Calculated properties

Formula & Theory & Remark & Result \\
\hline
RbLaSe2(0001) [R-3m] grown on RbNdSe2(0001) [R-3m], lattice match 3 & r2SCAN+rVV10 & - & work of separation 1.11 J/m²; shortest distance across 3.44 Å; interface dipole -0.0252 eV \\
Pmc21 AlGaN2(010) [wurtzite (10-10)] on Fm-3m CaTe(100) & r2SCAN+rVV10 & - & work of separation 0.70 J/m²; shortest distance across 2.45 Å; interface dipole 0.41 eV \\
TlAgTe(100) [Pnma] grown on C(100) [Fd-3m] & r2SCAN+rVV10 & - & work of separation 0.796 J/m²; shortest distance across 2.28 Å; interface dipole -1.59 eV \\
P42/mnm MgF2(100) on P42/mnm FeF2(001), fit 2 & r2SCAN+rVV10 & - & work of separation 0.880 J/m²; shortest distance across 1.93 Å; interface dipole 2.10 eV \\
P21/c La2SiO5(100) on R-3m RbHoSe2(10-14) & r2SCAN+rVV10 & - & work of separation 0.778 J/m²; shortest distance across 2.13 Å; interface dipole -0.767 eV \\
TiIr3(110) [Pm-3m] grown on CoSi2(110) [Fm-3m] & r2SCAN+rVV10 & - & work of separation 4.98 J/m²; shortest distance across 2.35 Å; contact potential -0.224 eV \\
Nb3B4(001) [Immm] grown on AlSb(110) [F-43m] & r2SCAN+rVV10 & this method failed a lab check: work of separation & work of separation 2.83 J/m² \\
R-3m LaCuO2(01-12) on Pm-3m SrTiO3(100) & r2SCAN+rVV10 & - & work of separation 1.74 J/m²; shortest distance across 1.90 Å; interface dipole -1.02 eV \\
Fd-3m Ge(110) on Pnma La2TiO5(001) & r2SCAN+rVV10 & - & work of separation 1.39 J/m²; shortest distance across 1.91 Å; interface dipole 1.97 eV \\
Ni3C(10-14) [R-3c] grown on PrCd(110) [Pm-3m] & r2SCAN+rVV10 & - & work of separation 3.28 J/m²; shortest distance across 2.53 Å; contact potential 1.40 eV \\
ZnS(110) [F-43m] grown on Ca3SnO(110) [Pm-3m] & r2SCAN+rVV10 & - & work of separation 1.47 J/m²; shortest distance across 2.64 Å; interface dipole 2.57 eV \\
Cu2HgGeS4(001) [I-42m] grown on SnF4(001) [I4/mmm] & r2SCAN+rVV10 & - & work of separation 0.39 J/m²; shortest distance across 2.44 Å; interface dipole -1.92 eV \\
Si3N4(10-10) [P31c] grown on HgCdTe2(100) [P-4m2] [zincblende (110)] & r2SCAN+rVV10 & - & work of separation 0.85 J/m²; shortest distance across 2.09 Å; interface dipole 0.01 eV \\
BeF2(10-10) [P3_121] grown on BeSe(110) [F-43m] & r2SCAN+rVV10 & - & work of separation 1.13 J/m²; shortest distance across 1.54 Å; interface dipole 0.24 eV \\
I4/mmm NbPd3(101) on P-3m1 CaMg2As2(0001) & r2SCAN+rVV10 & this method failed a lab check: work of separation & work of separation 2.16 J/m² \\
ZnWO4(110) [P2/c] grown on Ca2ZnN2(001) [I4/mmm] & r2SCAN+rVV10 & - & work of separation 0.975 J/m²; shortest distance across 1.92 Å; interface dipole 2.86 eV \\
TaAs2(20-1) [C2/m] grown on Ni3Se2(10-11) [R32] & r2SCAN+rVV10 & - & work of separation 1.21 J/m²; shortest distance across 2.29 Å; contact potential 0.543 eV \\
P-3m1 MgBr2(0001) on P-3m1 SnS2(0001) & r2SCAN+rVV10 & - & work of separation 0.236 J/m²; shortest distance across 3.84 Å; interface dipole -0.0266 eV \\
NdNbO4(22-1) [C2/c] grown on La2O3(0001) [P-3m1] & r2SCAN+rVV10 & - & work of separation 1.77 J/m²; shortest distance across 2.17 Å; interface dipole 0.91 eV \\
HfZrO4(101) [P-1] [baddeleyite (-101)] grown on ZnO(10-10) [P6_3mc] & r2SCAN+rVV10 & - & work of separation 1.86 J/m²; shortest distance across 1.98 Å; interface dipole 0.396 eV \\
MgTe2(110) [Pa-3] grown on ZnSe(110) [F-43m] & r2SCAN+rVV10 & - & work of separation 0.464 J/m²; shortest distance across 2.63 Å; interface dipole -0.280 eV \\
SiO2(110) [I-42d] grown on ZrO2(001) [P4_2/nmc] & r2SCAN+rVV10 & - & work of separation 2.95 J/m²; shortest distance across 1.64 Å; interface dipole 1.49 eV \\
Cmcm ZrSi2(010) on Fm-3m Be2C(111) & r2SCAN+rVV10 & this method failed a lab check: work of separation & work of separation 2.03 J/m² \\
Pt(111) [Fm-3m] grown on ScRh3(111) [Pm-3m] & r2SCAN+rVV10 & - & work of separation 4.78 J/m²; shortest distance across 2.71 Å; contact potential 1.56 eV \\